First-principles data

BiSb3Se2Te4 (space group Cm) by PET-MAD-S 1.6+D3(BJ) (machine-learned potential) -> volume of the unit cell 628.3 Å³, number of formula units Z 2, volume per atom 31.42 Å³
LiRbF2 (space group I-42d, tetragonal) by r2SCAN -> volume of the unit cell 243.5 Å³, number of formula units Z 4
SnGe2O6 (space group C222) by MACE-MPA-0 (machine-learned potential) -> volume of the unit cell (Z = 2) 337.4 Å³
Sn2HfTiO6 (space group Pmm2) by PBE -> volume of the unit cell 139.9 Å³, number of formula units Z 1
B7N3P3As (space group Imm2) by PET-OMat-S (machine-learned potential) -> volume of the unit cell (Z = 2) 262.4 Å³, volume per atom 9.370 Å³
SnCd4Se5 (space group I4/mmm, tetragonal) by r2SCAN -> volume of the unit cell 475.0 Å³, number of formula units Z 2
PbCdSn2Te4 (space group P2/m) by r2SCAN-L -> volume of the unit cell 256.8 Å³, number of formula units Z 1
ZrCuAg (space group I4mm) by AM05 -> volume of the unit cell (6 atoms) 99.82 Å³